formula & symmetry & functional & result \\
\hline
cubic nickel beryllide (NiBe) & Pm3̄m & r2SCAN & imaginary dielectric function ε2 (interband only) at 0.5 eV 34; imaginary dielectric function ε2 (interband only) at 0.75 eV 25; imaginary dielectric function ε2 (interband only) at 1 eV 20; imaginary dielectric function ε2 (interband only) at 1.25 eV 18; imaginary dielectric function ε2 (interband only) at 1.5 eV 17; imaginary dielectric function ε2 (interband only) at 2 eV 17 \\
cubic Y₃Mg₃N & Fd3̄m & r2SCAN & imaginary dielectric function ε2 (interband only) at 3 eV 9.3; imaginary dielectric function ε2 (interband only) at 5 eV 5.3 \\